Simulation summary

Calculations on Th6TcPb2 (#189) with r2SCAN yield a formation energy of -0.31 eV per atom.
With r2SCAN, we obtain for Li9Ni8Al19 (#162) (non-spin-polarized) a formation energy of -0.43 eV per atom.
Calculations on ordered Mg0.5Zn0.5S (#115) with PET-OMAD-S+D3(BJ) (machine-learned potential) yield a formation energy of -1.17 eV per atom.
With r2SCAN, we obtain for Tl2GaTi(AsO4)3 (Cc) a formation energy of -1.63 eV per atom.
With r2SCAN, we obtain for Y7Pd2Te2 (#44) a formation energy of -0.94 eV per atom.
Calculations on Sc3Mg2In (#123) with r2SCAN yield a formation energy of -0.23 eV per atom.
Calculations on Ca3Mg6BiSb2As3 (#157) with r2SCAN yield a formation energy of -0.95 eV per atom.
Calculations on cubic yttrium(III) oxide (#206) with r2SCAN yield a formation energy of -3.87 eV per atom. In experiments on it, the formation enthalpy is -1905.3 kJ/mol (298 K).
With r²SCAN+U, we obtain for Fe4OF7 (#4) a formation energy of -2.40 eV per atom.
With r²SCAN+rVV10, we obtain for Li2BaBr4 (#122) a formation energy of -2.03 eV per atom.
With r2SCAN, we obtain for La2Rh3AgSn4 (P-4m2) a formation energy of -0.71 eV per atom.
With r²SCAN+U, we obtain for Ra3Fe2O6 (#139) a formation energy of -2.32 eV per atom.
With r2SCAN, we obtain for Ru5Ge (#65) (remark: doubtful: it includes the strain energy of another functional's geometry) a formation energy of 0.10 eV per atom.
Calculations on CoTaO3 (#148) with SCAN+rVV10 (remark: doubtful: it includes the strain energy of another functional's geometry) yield a formation energy of -2.27 eV per atom.
Calculations on TiPt6Al (#123) with r2SCAN yield a formation energy of -0.85 eV per atom.
With r2SCAN, we obtain for RhPtZn3Sn2 (#194) a formation energy of -0.42 eV per atom.
With r2SCAN, we obtain for Nb3Al2 (#127) a formation energy of -0.34 eV per atom.
With r²SCAN+D4, we obtain for A15 triniobium germanide a formation energy of -0.34 eV per atom.
Calculations on YRu2Zn3 (#191) with PBEsol yield a formation energy of -0.19 eV per atom.
With r2SCAN, we obtain for Hf4CN3 (#65) a formation energy of -1.74 eV per atom.
Calculations on ZnSi (#62) with PBEsol yield a formation energy of 0.24 eV per atom.
Calculations on IrIBr6 (#12) with r²SCAN+rVV10 yield a formation energy of -0.11 eV per atom.
Calculations on NaSi2As3 (#137) with r2SCAN yield a formation energy of -0.24 eV per atom.
With HSE06+D3(BJ), we obtain for NbSn3S2Se6 (#156) a formation energy of -0.36 eV per atom.
With r²SCAN+rVV10, we obtain for YSc2Sb (#63) a formation energy of -0.76 eV per atom.
Calculations on ordered AuTe0.5S1.5 (#9) with PET-OMAD-S (machine-learned potential) yield a formation energy of 0.07 eV per atom.
Calculations on ordered Cd0.5Zn0.5S (#122) with PBEsol yield a formation energy of -0.72 eV per atom.
Calculations on Li2TcI6 (#162) with r2SCAN yield a formation energy of -0.66 eV per atom.
With r²SCAN+U, we obtain for CsWF6 (#15) a formation energy of -2.96 eV per atom. As measured, CsWF6 (phase not stated) has a formation enthalpy of -2253 kJ/mol, or -2.919 eV/atom (single crystal).
With r²SCAN+rVV10, we obtain for Tl2Ga2Te3 (#12) a formation energy of -0.37 eV per atom.
With r2SCAN, we obtain for NaCoZnH6 (#149) a formation energy of -0.13 eV per atom.
With r2SCAN, we obtain for HfNbRu2 (#123) a formation energy of -0.52 eV per atom.